orthorhombic Zn3MgAg2 [Cmcm, #63]
functional: GGA-PBEsol
remark: doubtful: the cell and its end members may not have kept one structure
E_mix (ref. AgZn2 and AgMg2, both P63/mmc): -30.91 meV atom⁻¹